| compound | space group | theory | E_coh with spin-orbit coupling [eV atom⁻¹] |
|---|---|---|---|
| AlIrSc4 | F-43m | DFT (r2SCAN) | 4.95 |
| IrTiCa | P4/nmm | DFT (r2SCAN) | 5.01 |
| WAlYO6 | P-31c | DFT (r2SCAN) | 6.66 |
| HfP2O7 | Pnnm | DFT (r2SCAN) | 6.13 |
| Rb2OsO3 | P63/m | r2SCAN+rVV10 | 4.49 |
| Ca3IrO6 | R-3 | DFT (r2SCAN) | 5.34 |
| PtLiRbCl6 | P312 | r2SCAN+rVV10 | 3.14 |
| Ni14TaSi | P4/mmm | DFT (r2SCAN) | 4.89 |